According to r2SCAN+rVV10, Fd-3m ZrMo2(111) on R-3m Sr3P2O8(0001) (remark: this method failed a lab check: work of separation) has a W_sep of 1.47 J/m².
According to r2SCAN+rVV10, RbN₃(100)/CaZn₂P₂(101̄1) has a W_sep of 0.463 J/m², a shortest interfacial contact distance of 2.32 angstrom and an interfacial dipole shift of -1.57 eV.
At the r2SCAN+rVV10 level, hexagonal MoTe₂(0001)/Mg₃Nb₆O₁₁(0001) shows a W_sep of 0.73 J/m², a shortest interfacial contact distance of 2.92 angstrom and an interfacial dipole shift of 0.90 eV.
According to r2SCAN+rVV10, Fm-3m ZrN(100) on P63/mmc Lu(10-11) has a W_sep of 2.78 J/m², a shortest interfacial contact distance of 2.26 angstrom and a Φ(ZrN) − Φ(Lu) of -1.19 eV.